Computed values

Calculations on Sr3GaO (Pm-3m) with SevenNet-l3i5 (machine-learned potential) yield a unit cell volume (Z = 1) of 137.9 Å³.
With PBEsol, we obtain for AsNSc2 (P4/mmm) a unit-cell volume (4 atoms) of 63.12 Å³.